DFT results

Compound, Space group, System, Functional, Remark, Result
Y3ScPd2, Immm, -, r2SCAN, -, worst-axis ρ0λ 39.0 ×10⁻¹⁶ Ω m²
zircon-type LuAsO₄, -, -, LDA, -, E_form -2.63 eV/atom
phenakite-type ZnLiAsO₄, -, -, r2SCAN, -, effective mass of electrons 0.46 m₀
orthorhombic Au₂Sc₅Si₂, Cmce, -, r2SCAN, -, principal component of the electric field gradient at the silicon site 2.18 ×10²¹ V/m²; asymmetry parameter of the electric field gradient at Si 0.45
monoclinic NiCo₂MoSi₅, Cm, -, GFN1-xTB (tight binding), -, volume 14.9 Å^3/atom
substitutional Co on the Ni site at the NiGe(101)/Ge(111) interface, -, impurity sheet density 1.79×10¹⁴ cm⁻², HSE06, an idealized interface; the same calculation in r2SCAN failed its lab check, energy at the Ni site in the second atomic layer of NiGe relative to the main interface site 0.00 eV; relative energy (Ni site in bulk-like NiGe vs. main interface site) 0.18 eV
tetragonal Bi₂PbSn₂, I4/mmm, -, r²SCAN+SOC, -, DOS near EF (about ±0.2 eV) 0.463 states/eV per atom
MgAlON, Pca21, -, r2SCAN, -, principal component of the electric field gradient at the nitrogen site -0.57 ×10²¹ V/m²; asymmetry parameter of the electric field gradient at N 0.83; absolute value of the nuclear quadrupole coupling constant of nitrogen 0.279 MHz; highest zero-field quadrupole resonance frequency of the N nuclei 0.268 MHz